First-principles data

Q: What does AM05 give for MgZn2O3 [Imm2]?
A: The unit-cell volume (12 atoms) is 142.8 Å³.